{"compound": "intermetallic La7Tl", "space_group": "Fm-3m, #225", "method": "mBEEF", "unit cell volume (Z = 4) [Å³]": 1064}
{"compound": "lutetium manganese oxide (Lu2Mn2O7)", "space_group": "Fd-3m, #227", "method": "r2SCAN meta-GGA", "unit cell volume [Å³]": 939.8, "number of atoms in the cell": 88}
{"compound": "Al4In2Sb3As3", "space_group": "P3m1, #156", "method": "optPBE-vdW", "unit cell volume (12 atoms) [Å³]": 348.0}
{"compound": "intermetallic Ta2NbRu3", "space_group": "P4/mmm, #123", "method": "MACE-MPA-0 (machine-learned potential)", "unit cell volume [Å³]": 96.90, "number of atoms in the cell": 6}
{"compound": "barium zirconium titanium oxide (Ba2ZrTiO6)", "space_group": "Amm2, #38", "method": "rigid-ion Morse (force field)", "remark": "doubtful", "unit cell volume [Å³]": 277.0, "number of formula units Z": 2}
{"compound": "GeTe", "space_group": "I4mm, #107", "method": "optB86b-vdW", "unit cell volume [Å³]": 108.0, "number of formula units Z": 2}
{"compound": "lead magnesium tin telluride (Pb2MgSn2Te5)", "space_group": "R-3m, #166", "method": "DFT (PBEsol)", "unit cell volume (hexagonal axes) [Å³]": 932.0, "number of formula units Z": 3, "volume per atom [Å³]": 31.07}
{"compound": "AgTe2Br", "space_group": "P2_1/c, #14", "method": "r2SCAN+rVV10", "unit cell volume [Å³]": 494.4, "number of atoms in the cell": 16}
{"compound": "chalcopyrite-type CuPN2", "method": "DFT-LDA", "unit cell volume (Z = 4) [Å³]": 148.4}
{"compound": "cadmium titanium tin oxide (Cd2Ti2SnO8)", "space_group": "C2/m, #12", "method": "LC-ωPBE", "unit cell volume (26 atoms) [Å³]": 321.8}
{"compound": "barium neodymium indium oxide (Ba3NdInO6)", "space_group": "R-3c, #167", "method": "HSE06 hybrid DFT", "unit cell volume (hexagonal axes) [Å³]": 1215, "number of atoms in the cell": 66, "volume per atom [Å³]": 18.41}
{"compound": "Ce2Pd6Cu11", "space_group": "R-3m", "method": "DFT (PBE)", "unit cell volume (hexagonal axes) [Å³]": 864.1, "number of formula units Z": 3, "volume per atom [Å³]": 15.16}